DFT results

According to DFT-HSE06, Y2Ru4Ge2AsP (Amm2) has a unit cell volume of 337.0 Å³, a number of formula units Z of 2 and a volume per atom of 16.85 Å³.
At the DFT-PBE level, GaScBN₃ (P3m1) shows a volume of the conventional unit cell of 129.8 Å³ and a number of atoms in the cell of 12.
According to r²SCAN+U, MnTi₂GeO₆ (R3) has a cell volume V (hexagonal axes) of 351.3 Å³ and a number of formula units Z of 3.
According to DFT-r2SCAN, Ba₃O₂Te (Immm) has a unit-cell volume of 346.0 Å³, a number of formula units Z of 2 and a volume per atom of 28.83 Å³.
According to DFT-r2SCAN, Ba₃Pt₂AuAs₃ (P-62m) has a unit cell volume of 239.6 Å³, a number of formula units Z of 1 and a volume per atom of 26.62 Å³.
According to PET-OMAD-S (machine-learned potential), Tl₂SnZn₂Te₄ (C2/m) has a volume of the conventional unit cell of 540.7 Å³, a number of atoms in the cell of 18 and a volume per atom of 30.04 Å³.
At the PET-MAD-S 1.6+D3(BJ) (machine-learned potential) level, ZrPtS₄ (P2/m) shows a conventional cell volume of 124.5 Å³ and a number of formula units Z of 1.
At the DFT-r2SCAN level, YMn₂Al₂ (I4/mmm) (remark: not the ground state; doubtful) shows a unit cell volume (10 atoms) of 193.4 Å³ and a volume per atom of 19.34 Å³.
According to r²SCAN+rVV10, Ga₄GeSb₂Se (I-42m) has a conventional cell volume (16 atoms) of 416.3 Å³.
According to optB88-vdW, Bi₂TeSSe (Pm) has a volume of the conventional unit cell of 304.8 Å³, a number of atoms in the cell of 10 and a volume per atom of 30.48 Å³.
According to DFT-PBEsol, Ti₄VAl (Amm2) has a unit-cell volume of 188.6 Å³, a number of atoms in the cell of 12 and a volume per atom of 15.72 Å³.
According to DFT (LDA), Ta₂NbMo₃ (R-3m) has a volume of the conventional unit cell (hexagonal axes, 18 atoms) of 299.8 Å³ and a volume per atom of 16.65 Å³.
At the DFT-HSE06 level, Mg₃YTe₄ (Cmmm) shows a volume of the unit cell of 437.8 Å³, a number of formula units Z of 2 and a volume per atom of 27.36 Å³.
At the DFT (LDA) level, W2B (I4/mcm) shows a unit cell volume (12 atoms) of 142.6 Å³ and a volume per atom of 11.88 Å³.
According to r²SCAN+rVV10, Fe4SnSe3S2 (P1) has a unit cell volume (Z = 4) of 876.0 Å³ and a volume per atom of 21.90 Å³.
At the DFT-PBEsol level, Li3RhO4 (Cmmm) shows a unit-cell volume of 139.1 Å³, a number of formula units Z of 2 and a volume per atom of 8.694 Å³.
According to DFT-r2SCAN, SnGe₄Pb (P3m1) has a volume of the conventional unit cell of 166.8 Å³ and a number of atoms in the cell of 6.
At the Stillinger-Weber (force field) level, Zn2Hg2SeTe3 (Pmm2) shows a volume of the unit cell of 235.2 Å³ and a number of atoms in the cell of 8.
At the SevenNet-0 (machine-learned potential) level, Ag2HgSnSTe3 (Cm) shows a unit-cell volume of 518.8 Å³, a number of atoms in the cell of 16 and a volume per atom of 32.43 Å³.
At the DFT (LDA) level, Zr2PtS6 (P-31m) shows a unit cell volume (Z = 1) of 184.2 Å³.
At the AM05 level, W₂MoSi₆ (C222) shows a unit cell volume (Z = 2) of 237.1 Å³.
According to PET-OMAD-S (machine-learned potential), Hf₃Ga₃Al₂ (Pmmm) has a cell volume V of 139.2 Å³ and a number of atoms in the cell of 8.
According to DFT-r2SCAN, Ni₂PtSe₄ (Fd-3m) has a unit cell volume of 1043 Å³ and a number of atoms in the cell of 56.
At the r²SCAN+rVV10 level, Ag₃CuF₆ (R-3) shows a volume of the conventional unit cell (hexagonal axes) of 387.9 Å³ and a number of formula units Z of 3.